We ran r2SCAN on Pd$_{5}$ZnP (space group P4/mmm, No. 123) and found that its rms group velocity of electrons at the Fermi energy is 6.65 10⁵ m/s, its plasma frequency along the a axis is 4.43 eV, its plasma frequency ω$_{p}$ along b is 4.43 eV and its plasma frequency along the c axis is 5.21 eV.
We ran r2SCAN on Nb$_{2}$O$_{3}$F$_{3}$ (space group R$\bar{3}$m, No. 166) and found that its rms group velocity of electrons at the Fermi energy is 4.69 10⁵ m/s, its plasma frequency along the a axis is 3.70 eV, its plasma frequency ω$_{p}$ along b is 3.70 eV and its plasma frequency along the c axis is 2.82 eV.